DFT (r2SCAN) run on MnPd3In2 (P4/mmm) finished: average Bader volume of Mn = 11.7 Å³, average Bader volume of Pd = 18.6 Å³, average Bader volume of In = 16.1 Å³
DFT (r2SCAN) run on Ni6 Ta1 Zn1 (P-6m2) finished: average Bader volume of Ta = 12.6 Å³, average Bader volume of Ni = 11.5 Å³, average Bader volume of Zn = 10.5 Å³